First-principles data

Mg2TaPd3 [P4/mmm] | r2SCAN | energy of formation: -0.54 eV/atom
molybdenite (MoS2) [P6_3/mmc], molybdenum–sulfur divacancy | HSE06 (remark: v_Mo–v_S(-3) may not be converged) | net spin moment (charge -3): 1 μB
CaFeO2 [P-421m] | r²SCAN+U and HSE06 | highest polar longitudinal frequency: 666 cm-1
monoclinic NiPtSb2Sc2 [Pm] | r2SCAN | energy of formation: -1.13 eV/atom
tetragonal AlCuSe4Zn2 (001) surface [I-42m], half a plane of Zn termination above 2 Se, from the bulk band edges | r2SCAN | surface electron affinity: 3.62 eV
monoclinic Na2NiO4Pt [P2/m] | r²SCAN+U | volume: 10.8 Å³/atom
amorphous Al78Si22 oxide | r²SCAN+rVV10 (remark: a learned potential made the glass) | harmonic heat capacity (500 K): 1.01 J/(g K) | harmonic heat capacity (600 K): 1.06 J/(g K)
cubic GeIrLiZr [F-43m] | PBEsol | lowest optical phonon at the zone centre (negative if imaginary): 161.5 cm⁻¹ | mean electronic relative permittivity: 17.33 | long-wavelength refractive index (mean over directions): 4.162 | birefringence (extraordinary less ordinary index): 0.000
RbAgPu2Br8 [P2/m] | r²SCAN+rVV10 | electron density of states mass: 17 m_e | effective density of conduction states at 300 K: 1.8e+21 per cm³ | distance to the next conduction band of its spin: 0.11 eV | hole density of states mass: 28 m_e | effective density of valence states at 300 K: 3.8e+21 per cm³ | distance to the next valence band of its spin: 0.09 eV
IrAs3 [Im-3], holes | HSE06 + spin-orbit coupling | Seebeck coefficient at 300 K (doping 1e+18 per cm³): 203 μV/K | Seebeck coefficient at 300 K (doping 1e+19 per cm³): 68 μV/K | Seebeck coefficient at 300 K (doping 1e+20 per cm³): 23 μV/K
θ-TaN [P-6m2] | r2SCAN | thermal pressure at 300 K (a): 4.3 MPa/K | thermal pressure at 300 K (b): 4.3 MPa/K | thermal pressure at 300 K (c): 4.9 MPa/K
monoclinic Br4GeLa4Si [P2/m], applied [100]–[010] shear of +1.2% | r²SCAN+D3(BJ) | energy relative to the unstrained cell: 0.378 meV/atom | shear stress: 0.298 GPa
orthorhombic FNbO7Ta2 [Cmmm] | r2SCAN | energy of formation: -3.09 eV/atom
GdYCu2O4 [P-3m1] | r2SCAN | energy above hull: 23 meV/atom | cohesive energy: 5.95 eV/atom | density: 5.80 g/cm³
Pt3S8Sn, neutral Sn-on-Pt antisite defect (site 1 of 2) in a sheet, cell size N_atoms = 36 | vdW-DF-cx | electron affinity: 4.71 eV
orthorhombic ClGaS [Pmn2_1], at a temperature of 600 K | r²SCAN+rVV10 | frequency below which heat is carried in 100 nm grains (50%): 61 cm-1 | frequency below which heat is carried in 100 nm grains (90%): 163 cm-1
cubic ordered Ga0.875Al0.125As [F-43m], missing As atom, crystallographic site 16e, x/a = 0.88, y/b = 0.88, z/c = 0.88 | r²SCAN with HSE06 band edges (remark: further charges may be stable) | transition level above valence band (+3/+1): 0.04 eV | transition level below conduction band (+3/+1): 1.43 eV | transition level above valence band (+1/-1): 0.76 eV | transition level below conduction band (+1/-1): 0.70 eV | transition level above valence band (-1/-3): 1.17 eV | transition level below conduction band (-1/-3): 0.29 eV
orthorhombic MnRuSi2 [Pmma] | r2SCAN | colour CIELAB (L*): 72 | colour CIELAB (a*): 1 | colour CIELAB (b*): -2 | colour CIELAB (C*): 2
Pd9PtAl2 [P4/mmm] | r2SCAN | mean Bader basin volume (Pd): 16.1 Å³ | mean Bader basin volume (Pt): 17.1 Å³ | mean Bader basin volume (Al): 7.0 Å³
cubic InPt6Sc12 [Im-3] | r2SCAN | calculated band gap with spin-orbit coupling: 0.00 eV
α-CuGaO2, Mo at the Ga position, 14.3% Mo substitution | PBEsol+SOC | calculated gap between filled and empty levels: 0.145 eV
BaZn2Al4 [Cmmm] | r2SCAN | elastic constant (C44): 52.2 GPa | elastic constant (C55): 34.3 GPa | elastic constant (C66): 50.0 GPa
cubic Y2O3 [Ia-3], Hf on Y's site next to a vacancy of Y | HSE06 (remark: shallow levels aren't counted) | lowest stable charge: -2 e
Ca2LaPd [Cmcm] | r2SCAN | log moment slope with log volume: 0.51 | hydrostatic bulk modulus: 26.4 GPa
BiSbCl [C2/m] | r²SCAN+rVV10 | energy of formation: -0.53 eV/atom
orthorhombic B3BiO6, interstitial Bi, optimal growth conditions for forming the defect | r²SCAN with HSE06 band edges | formation energy with Fermi level at valence band top (charge +5): -2.27 eV | formation energy with Fermi level at valence band top (charge +3): -0.74 eV | formation energy with Fermi level at valence band top (charge +2): 2.69 eV | formation energy with Fermi level at valence band top (charge +1): 5.49 eV | formation energy with Fermi level at valence band top (charge 0): 9.98 eV | formation energy with Fermi level at valence band top (charge -1): 15.17 eV
orthorhombic C4OsSc3 [Immm] | r2SCAN | net moment: 0.00 μB/atom
rhombohedral IrNi3Ta2 [R-3m] | r²SCAN-L | calculated band gap: 0.00 eV
rock salt SeSr, Nd at the Sr position, optimal growth conditions for forming the defect | r²SCAN+rVV10 with HSE06 band edges (remark: further charges may be stable) | formation energy with Fermi level in mid gap: -0.77 eV
Hf2VIn [P4/mmm] | r2SCAN | shear modulus: 52.2 GPa | Young's modulus: 136 GPa | Poisson ratio: 0.30 | density: 10.9 g/cm³ | hydrostatic bulk modulus: 116 GPa | universal anisotropy index: 1.4
Cu2ZnGeSeSTe2 [Cm] | MACE-MPA-0 (machine-learned potential) | lowest optical phonon at the zone centre (negative if imaginary): 56.66 cm⁻¹
orthorhombic AgAuY2 [Amm2] | HSEsol | calculated band gap: 0.00 eV